Calculated properties

Formula, Space group, System, Theory, Remark, Calculated width of the largest electronic gap close to E_F [eV], Calculated E_LUMO − E_HOMO [eV], measured
cubic La2O3, #206, -, HSE06+D3(BJ), -, 4.925, 4.925, "La2O3 (C-form, Ia-3): optical gap 5.6 eV (film, onset of strong absorption, UV absorption edge)"
Ge3As4, #215, -, SCAN, -, 0.358, 0.358, -
SnSiO4, C2221, -, HSE06@PBE, -, 4.917, 4.917, -
ordered In0.2Ga0.4Al0.4As, #8, -, DFT (PBEsol), -, 0.361, 0.361, -
BaSr4O5, Immm, "neutral O vacancy (site 2 of 3), 30-atom cell", DFT (PBEsol), "doubtful: the moment doesn't fit the electron count, so bands are partly filled on this k-mesh", 1.719, 0.000, -
cubic SrTiO3, Pm-3m, "neutral Sr vacancy, 40-atom cell", optB86b-vdW, -, 2.022, 0.000, "undoped SrTiO3 (cubic perovskite, Pm-3m): band gap 3.2 eV"
ordered Cd0.5Hg0.5Se0.5Te0.5, #156, "neutral V_Te, supercell of 36 atoms", DFT (PBEsol), -, 0.423, 0.423, -
MgCl2, P42/mnm, under -1% of biaxial strain in the (001) plane, HSE06@PBE, -, 5.984, 5.984, unstrained MgCl2 (R-3m): band gap 9.2 eV